Q: What does r²SCAN give for monoclinic CuFeF₆ in P2₁/c?
A: The calculated minimum direct band gap is 1.21 eV.

Task: estimate the r²SCAN result for cubic PdBe₂Al in Fm3̄m.
Answer: magnetic moment per atom 0.00 Bohr magnetons per atom

Task: estimate the r2SCANh result for Na2Nb4O11 in P1.
Answer: magnetic moment per atom 0.00 Bohr magnetons per atom

Task: estimate the HSE06 result for trigonal SrZn₂As₂ in P3̄m1.
Answer: calculated minimum direct band gap 1.19 eV

Q: What does PBEsol, at 300 K with vibrations give for trigonal Ir₃Zn₂Ge in P3̄m1?
A: The atomic volume at 300 K with phonon contributions (PBEsol) is 13.64 A^3/atom.

Q: What does HSE06 give for ThNAt in P4/nmm?
A: The calculated band gap is 3.57 eV.

Q: What does PBEsol give for rhombohedral CaSnN₂ in R3̄m (remark: doubtful: the gap is so narrow that the bands may be inverted)?
A: The hole effective mass (harmonic mean over directions) is 0.785 m_e.

Q: What does PBEsol, Reuss's bound at 300 K give for tetragonal SrCaTl₁₆ in P4/mmm?
A: The Reuss-averaged bulk modulus at 300 K (PBEsol) is 31.4 GPa.

Task: estimate the PW91 result for Cu3Au-type PtCu₃.
Answer: average volume per atom 12.9 A^3/atom

Task: estimate the PBEsol result for InAl2As3 in P3m1.
Answer: average volume per atom 24.6 A^3/atom

Q: What does LDA give for antiperovskite Ca₃NSb (+1.6% uniaxial deformation along [001], cell otherwise fixed) (remark: doubtful: the gap is so narrow that the bands may be inverted)?
A: The hole effective mass (harmonic mean over directions) is 0.121 m_e.

Task: estimate the r²SCAN result for tetragonal TlMo₂N₄ in I4̄.
Answer: magnetic moment per atom 0.00 Bohr magnetons per atom

Q: What does PBEsol give for In2AlN3 in I-4m2 (+2.4% uniaxial strain along [001])?
A: The lowest zone-centre optic mode frequency (negative when imaginary) is 99.73 cm-1, the lattice thermal conductivity at 300 K, averaged over x, y and z is 70.05 W/(m·K), the lattice contribution to the thermal conductivity normal to the c axis at 300 K is 81.43 W/(m·K) and the isotopically pure lattice thermal conductivity κ_pure at 300 K, averaged over x, y and z is 70.61 W/(m·K).

Task: estimate the PBE result for tetragonal CrSeF in I4₁md.
Answer: calculated band gap 1.14 eV

Task: estimate the Boltzmann equation in PET-MAD, on a structure that the potential relaxed and DFT didn't result for rhombohedral Cs₃BiSe₄ in R3c (temperature: 300).
Answer: average phonon thermal conductivity at 300 K from Boltzmann transport with an ML potential 0.23 W/(m·K), lattice thermal conductivity along the most conductive direction at 300 K from the Boltzmann transport equation with a machine-learned potential 0.24 W/(m·K), lowest directional lattice thermal conductivity at 300 K from the Boltzmann transport equation with a machine-learning interatomic potential 0.22 W/(m·K), ratio of maximum to minimum directional lattice thermal conductivity at 300 K from the Boltzmann transport equation with a machine learning interatomic potential 1.07, κL,avg (300 K, isotopically pure, BTE, MLIP) 0.23 W/(m·K) and average fractional linewidth Γ/ω at T = 300 K from the phonon BTE with an ML potential 7.1 %

Task: estimate the r²SCAN result for rhombohedral LaMoN₃ in R3c.
Answer: ρ 7.00 g/cm^3, energy relative to the most stable decomposition products -7 meV atom⁻¹ and E_coh 5.88 eV atom⁻¹